BaNpO4(OH)·H2O in P-1, #2, Mössbauer signal from 237Np nuclei
functional: DFT (r2SCAN)
site-averaged isomer shift δIS (rel. to NpAl2): -78 mm/s